With r2SCAN+rVV10, we obtain for a (1 1 0)-oriented surface of cubic potassium hexabromostannate (space group Fm-3m) (top layer half a layer of Br, then K2SnBr2, from the bulk band edges) a surface electron affinity (EA) of 5.49 eV. Calculations on V4GaAl4 (space group I4/mmm) with r2SCAN meta-GGA yield a bulk modulus of 110 GPa. With r2SCAN meta-GGA, we obtain for a Ta2B/c-BN(001) stack an interfacial energy of 3.41 J/m2. With r2SCAN+rVV10, we obtain for CrTeSe4 (space group C2/m) a Se rms displacement from equilibrium along a, ⟨u_a²⟩^(1/2), at 298 K of 0.109 angstrom, a Se rms displacement from equilibrium along b, ⟨u_b²⟩^(1/2), at 298 K of 0.092 angstrom and a square root of the c-axis mean-square displacement (MSD) of Se at 298 K of 0.099 angstrom. Calculations on Nb2AuC (space group R-3m) with r2SCAN meta-GGA yield a CIE 1976 lightness of 75, a CIE 1976 a* coordinate of -1, a b* value of -2 and a CIE 1976 a,b chroma of 2. Calculations on YCu3Se3 (space group R-3) with r2SCAN meta-GGA yield a mh (∥ ab) of 0.47 m₀ and a hole mass parallel to the c-axis of 1.0 m₀. Calculations on ZnInAsTe (space group R3m) with HSE06 hybrid DFT yield a theoretical minimum direct energy gap of 0.91 eV, a crystal density of 5.52 g/cm³ and a formation energy with respect to competing phases of 14 meV atom⁻¹. With r2SCAN meta-GGA, we obtain for CsBS3O11 (space group P21/c) an electron effective mass of 0.80 m₀. Calculations on CaAl2SiO6 (space group C2) with r2SCAN meta-GGA yield an elastic stiffness C46 of 17.1 GPa. With r2SCAN meta-GGA, we obtain for CaO2 (space group Immm) (at 300 K) a κ_lat of 12 W/(m·K), an isotopically pure lattice thermal conductivity of 12 W/(m·K), a lattice thermal conductivity κL for 100 nm grains of 8.6 W/(m·K), a lattice thermal diffusivity (D_lat) of 4.5 mm²/s, a constant-volume heat capacity of 2.63 MJ/(m³ K) and a specific-heat-weighted anharmonic phonon linewidth in percent of frequency of 2.4. Calculations on ScMg6Ag (space group P-6m2) with r2SCAN meta-GGA yield an electron population outside the atomic regions per formula unit of 0.90. With r2SCAN+rVV10, we obtain for SmHIBr (space group R3m) (remark: 4f levels left out) a theoretical minimum direct energy gap of 3.79 eV, a theoretical band-gap energy (incl. SOC) of 3.32 eV and a theoretical smallest direct gap including spin–orbit coupling (SOC) of 3.55 eV.